{"formula": "CuSn2As3", "sg": "Cc", "case": "at 300 K", "xc": "r2SCAN+rVV10", "remark": "metallic, and in good metals electrons carry most of the heat; the lattice part leaves out scattering by electrons, so may be too high", "κ_ph ∥ a [W m⁻¹ K⁻¹]": 12, "lattice thermal conductivity κ_l in the b direction [W m⁻¹ K⁻¹]": 11, "phonon thermal conductivity parallel to c [W m⁻¹ K⁻¹]": 12}
{"formula": "SrGeRuO5", "sg": "#15", "xc": "r2SCAN", "V_zz(Sr) [×10²¹ V/m²]": 9.21, "asymmetry parameter of the electric field gradient at Sr": 0.52, "Sr quadrupolar coupling constant C_Q (absolute value) [MHz]": 67.9, "highest Sr NQR frequency [MHz]": 11.1, "V_zz(Ge) [×10²¹ V/m²]": 1.56, "asymmetry parameter of the electric field gradient at Ge": 0.18}
{"formula": "cadmium diarsenide (CdAs2)", "sg": "#98", "case": "-2.25% strain along [110], no Poisson relaxation", "xc": "PET-OMat-S (machine-learned potential)", "frequency of the lowest Γ-point optical mode (negative values denote imaginary frequencies) [1/cm]": 44.97}
{"formula": "Hg3CdS4", "sg": "#31", "xc": "r2SCAN+rVV10", "C11 [GPa]": 81.2, "C12 [GPa]": 55.2, "C13 [GPa]": 47.7, "C22 [GPa]": 81.2, "C23 [GPa]": 47.7, "C33 [GPa]": 92.9}
{"formula": "cubic TiC(100) covered by orthorhombic TiGe2(111), lattice match 2", "xc": "r2SCAN+rVV10", "work of separation [J/m²]": 1.67, "minimum interfacial distance [angstrom]": 1.95, "work function difference (TiGe2 minus TiC) [eV]": -0.196}
{"formula": "Sc2Mg3Pt4", "sg": "#12", "xc": "r2SCAN", "interband ε_2 at 0.5 eV": 66, "interband ε_2 at 0.75 eV": 59, "interband ε_2 at 1 eV": 53, "interband ε_2 at 1.25 eV": 45, "interband ε_2 at 1.5 eV": 25, "interband ε_2 at 2 eV": 14}
{"formula": "Ti2NbPtN", "sg": "#123", "xc": "r2SCAN", "R at λ = 450 nm [%]": 50, "R at λ = 550 nm [%]": 55, "R at λ = 633 nm [%]": 56, "R at λ = 650 nm [%]": 56}
{"formula": "YScZnIn", "sg": "F-43m", "xc": "PBEsol", "B_0 [GPa]": 72}